DFT results

TaW₅ (No. 65), uniaxially strained by -3.6% along [001]
functional: r²SCAN
cell volume per atom: 16.0 A^3/atom